Computed values

Cd(SeCN)2 [#12]
functional: r2SCAN, of the electrons alone, at long wavelengths
optical index n: 1.884
double refraction: 0.392

ZrMnCoIr [#216], double counting: fixed, kelvin: 600
functional: PBEsol+DMFT at 600 K with a fixed double counting
magnetic-ion character at the poorer band edge in DMFT, set to 0 if gapless or if a wide band determines the gap: 0.0 %

zinc-blende CdS [F-43m]
functional: HSE06
calculated VBM–CBM gap: 2.14 eV
observed: band gap 2.4 eV (sphalerite)

Ta4BeSi [#125]
functional: PBE
magnetic moment: 0.00 Bohr magnetons per atom

HfZn3 [#225]
functional: r2SCAN
bulk modulus B: 111 GPa

GaBAs2 [#115], (001) plane strained biaxially by +2%
functional: PBEsol
atomic volume: 18.4 Å3/atom

Hg2SiO3(CO3) [#26]
functional: r2SCAN
ρ_calc: 6.07 g/cm^3
formation energy with respect to competing phases: 71 meV per atom
E_coh: 4.45 eV per atom

Ba4S3O [#221]
functional: PBEsol
atomic volume: 29.5 Å3/atom